ScAs (100) deposited on NbAs (001); r²SCAN+rVV10; shortest distance across: 2.52 Å
Fm-3m Rh(110) on F-43m GaSb(110), fit 2; r²SCAN+rVV10; shortest distance across: 2.51 Å; interface dipole: 0.142 eV